tetragonal BaNi2Sn2 (P4/nmm) | DFT-r2SCAN | colour parameter L* 73 | a* coordinate in CIELAB color space 3 | CIE b* 9 | chroma C* 10
orthorhombic Ca6Ga5Al (Cmmm) | DFT-r2SCAN | second-order elastic constant C44 45.1 GPa | second-order elastic constant C55 47.3 GPa | second-order elastic constant C66 12.5 GPa
tetragonal Nb3Au2 (I4/mmm), at 600 K | DFT-r2SCAN (remark: metallic, and in good metals electrons carry most of the heat; by r2SCAN, their part is 26 W/(m K) at 300 K; the lattice part leaves out scattering by electrons, so may be too high) | lattice thermal conductivity κL 2.9 W/mK | phonon thermal conductivity of the isotopically pure crystal 2.9 W/mK | lattice thermal conductivity at a grain size of 100 nm 2.1 W/mK | lattice thermal diffusivity (D_lat) 1.2 mm²/s | CV 2.32 MJ/(m³ K) | heat-capacity-weighted anharmonic linewidth (% of frequency) 2.0
CuAu3(100) on a strontium oxide (100) substrate | r²SCAN+rVV10 (remark: this method failed a lab check: work of separation) | interfacial work of separation 1.29 J/m^2
orthorhombic Na2LuMoO4(PO4) (Ibca), substitutional magnesium on the lutetium site (MgLu), in the growth that favours it most | r²SCAN with HSE06 band edges (remark: further charges may be stable) | energy of formation for net charge 0 with the electron chemical potential at the VBM 1.36 eV | energy of formation for net charge -1 with the electron chemical potential at the VBM 3.40 eV
orthorhombic Y3ScO6 (Cmc21) | DFT-r2SCAN | mh* (∥ c) 0.98 m₀ | effective mass of holes in the b direction 12 m₀ | hole mass along the a-axis 16 m₀
P6/mmm NbB2(10-11) on I-42d CuGaTe2(110) | r²SCAN+rVV10 with HSE06 band edges (remark: this method failed a lab check: a barrier's change between two metals on one substrate) | Schottky barrier to the conduction band 0.76 eV | Schottky barrier to the valence band 0.44 eV
monoclinic Y2AuGa3 (Cm) | DFT-r2SCAN | shear modulus of elasticity 52.4 GPa | Young's modulus of elasticity 132 GPa | Poisson's ratio σ 0.25 | calculated density 7.94 g/cm^3 | bulk modulus −V(∂P/∂V) 87.0 GPa | universal anisotropy factor AU 0.29
Mg2HfIr3 (Cmmm) | DFT-r2SCAN | average volume per atom 16 Å³ per atom
tetragonal Zr2PdNiZn2In2 (P-4m2) | DFT-r2SCAN (remark: without LO-TO splitting) | maximum zone-center phonon frequency (no LO-TO splitting) 224 cm^-1
tetragonal Ba2InGa3Al4 (P-4m2) | DFT-r2SCAN | principal EFG component Vzz at the Ba site 4.03 ×10²¹ V/m² | EFG asymmetry parameter η at the Ba site 0.13 | magnitude of CQ(Ba) 23.0 MHz | frequency of the uppermost Ba NQR line 11.5 MHz | principal EFG component Vzz at the In site -12.3 ×10²¹ V/m² | EFG asymmetry parameter η at the In site 0.00
monoclinic K2CdBiH (P21/m) | r²SCAN shifted to the HSE06 gap+SOC | computed blueshift of the absorption onset from the bandgap 0.09 eV | direct absorption onset at α = 10 μm⁻¹ 1.68 eV | direct absorption coefficient at 589 nm 25 per μm | maximum theoretical PV efficiency for a 0.5-micrometer-thick absorber (direct absorption only) 25.4 %
cubic Na6VBr8 (Fm-3m) | r²SCAN+U+rVV10 | principal EFG component Vzz at the Na site 0.20 ×10²¹ V/m² | EFG asymmetry parameter η at the Na site 0.55 | magnitude of CQ(Na) 0.505 MHz | frequency of the uppermost Na NQR line 0.265 MHz | principal EFG component Vzz at the V site 0.00 ×10²¹ V/m²
rhombohedral MgTaN2 (R-3m) | PET-OMat-S (machine-learned potential) | lowest zone-center optical phonon frequency (negative if imaginary) 197.7 cm^-1
rhombohedral Hf2Mn3Fe (R-3m), +1% uniaxial strain along [0001] | vdW-DF-cx | net spin moment 0.5 μB per atom
Mg5In8Sn (I-4) | DFT-r2SCAN | bare intraband plasma frequency ħω_p 3.82 eV | minimum unscreened ħω_p over polarizations 3.72 eV | position of the lowest plasmon resonance 11.38 eV | localized surface plasmon resonance quality factor −ε1/ε2 at 633 nm 1.1 | total solar absorptance of an opaque surface 20 % | daylight transmittance of a 10 nm film 14 %
monoclinic MgV3O(PO4)3 (P21) | DFT-HSE06 | computed direct gap Eg^dir 2.34 eV
Ta3W2Cu (P4/mmm) | HSEsol (remark: without LO-TO splitting) | maximum zone-center phonon frequency (no LO-TO splitting) 197 cm^-1
orthorhombic YLuLa6O2 (Pmma), 2 + 2 superlattice | r²SCAN+D3(BJ)-ATM | mean density of states in a window of roughly ±0.4 eV centred on EF 0.884 states/eV per atom
Bi4V2O11 (P-1), holes | HSE06+SOC | S (300 K, doping 1e+18 cm⁻³) 646 μV/K | S (300 K, doping 1e+19 cm⁻³) 448 μV/K | S (300 K, doping 1e+20 cm⁻³) 255 μV/K | S (300 K, doping 1e+21 cm⁻³) 97 μV/K
hexagonal Fr3Fe2Cl9 (P63/mmc) | r²SCAN+U+rVV10 | magnitude of ms(Fe) with SOC 4.01 μB
rhombohedral La2Rh (R-3m) | DFT-HSE06 | computed band-gap energy 0.0 eV
orthorhombic Gd3SbO7 (Cmcm) | DFT-HSE06 | computed band-gap energy 4.6 eV
cubic TiNiAuZn (F-43m) | DFT-r2SCAN | enthalpy of formation -0.3 eV/atom